compound; space group; method; result
CrMnO6Te; C2/c; r2SCAN+U; "5p-projected electron count per Te site in the occupied bands 1.2; occupied Te 5p band center relative to the valence band maximum -6.48 eV; 2p-projected electron count per O site in the occupied bands 5.0; occupied O 2p band center relative to the valence band maximum -3.66 eV"
Ag5AuF4; Cm; r²SCAN; "4d-projected electron count per Ag site in the occupied bands 9.8; occupied Ag 4d band center relative to the valence band maximum -2.32 eV; 5d-projected electron count per Au site in the occupied bands 9.8; occupied Au 5d band center relative to the valence band maximum -2.23 eV; 2p-projected electron count per F site in the occupied bands 5.7; occupied F 2p band center relative to the valence band maximum -3.84 eV"
Ca2PdPt3Al4; P-4m2; r²SCAN; "4d-projected electron count per Pd site in the occupied bands 9.4; occupied Pd 4d band center relative to the Fermi level -3.77 eV; 5d-projected electron count per Pt site in the occupied bands 9.2; occupied Pt 5d band center relative to the Fermi level -3.96 eV; 3p-projected electron count per Al site in the occupied bands 2.3; occupied Al 3p band center relative to the Fermi level -3.44 eV"
Ag5In2Zn2; P-1; r²SCAN; "5p-projected electron count per In site in the occupied bands 2.6; occupied In 5p band center relative to the Fermi level -3.86 eV"
YPdAl3; P21/m; r²SCAN; "4d-projected electron count per Y site in the occupied bands 2.2; occupied Y 4d band center relative to the Fermi level -1.97 eV; 4d-projected electron count per Pd site in the occupied bands 9.3; occupied Pd 4d band center relative to the Fermi level -4.34 eV; 3p-projected electron count per Al site in the occupied bands 2.2; occupied Al 3p band center relative to the Fermi level -3.25 eV"
Ti2Ir5GaB2; P4/mbm; r²SCAN; "3d-projected electron count per Ti site in the occupied bands 2.7; occupied Ti 3d band center relative to the Fermi level -3.03 eV; 5d-projected electron count per Ir site in the occupied bands 7.9; occupied Ir 5d band center relative to the Fermi level -4.22 eV; 4s-projected electron count per Ga site in the occupied bands 1.1; occupied Ga 4s band center relative to the Fermi level -8.66 eV"
AlRh5Zn2; I4/mmm; r²SCAN; "4d-projected electron count per Rh site in the occupied bands 8.4; occupied Rh 4d band center relative to the Fermi level -2.44 eV; 3d-projected electron count per Zn site in the occupied bands 10; occupied Zn 3d band center relative to the Fermi level -6.97 eV; 3p-projected electron count per Al site in the occupied bands 2.1; occupied Al 3p band center relative to the Fermi level -3.79 eV"
RuPdAl2; P4/mmm; r²SCAN; "4d-projected electron count per Ru site in the occupied bands 7.7; occupied Ru 4d band center relative to the Fermi level -2.51 eV; 4d-projected electron count per Pd site in the occupied bands 9.3; occupied Pd 4d band center relative to the Fermi level -4.03 eV; 3p-projected electron count per Al site in the occupied bands 2.0; occupied Al 3p band center relative to the Fermi level -4.22 eV"
F7ScSn; P21; r²SCAN; "3d-projected electron count per Sc site in the occupied bands 0.9; occupied Sc 3d band center relative to the valence band maximum -2.69 eV; 5s-projected electron count per Sn site in the occupied bands 0.5; occupied Sn 5s band center relative to the valence band maximum -5.92 eV; 5p-projected electron count per Sn site in the occupied bands 0.6; occupied Sn 5p band center relative to the valence band maximum -3.46 eV"
SbSn3; C222; r2SCAN+rVV10; "5s-projected electron count per Sn site in the occupied bands 1.6; occupied Sn 5s band center relative to the Fermi level -6.95 eV; 5p-projected electron count per Sn site in the occupied bands 2.4; occupied Sn 5p band center relative to the Fermi level -3.32 eV; 5s-projected electron count per Sb site in the occupied bands 1.7; occupied Sb 5s band center relative to the Fermi level -9.21 eV"
BiInO6W; P-31c; r²SCAN; "5p-projected electron count per In site in the occupied bands 0.7; occupied In 5p band center relative to the valence band maximum -4.21 eV; 5d-projected electron count per W site in the occupied bands 3.0; occupied W 5d band center relative to the valence band maximum -5.06 eV; 2p-projected electron count per O site in the occupied bands 4.9; occupied O 2p band center relative to the valence band maximum -3.15 eV"
CuMgPdZn; F-43m; r²SCAN; "4d-projected electron count per Pd site in the occupied bands 9.6; occupied Pd 4d band center relative to the Fermi level -3.36 eV; 3d-projected electron count per Cu site in the occupied bands 9.8; occupied Cu 3d band center relative to the Fermi level -3.11 eV; 3d-projected electron count per Zn site in the occupied bands 10; occupied Zn 3d band center relative to the Fermi level -7.41 eV"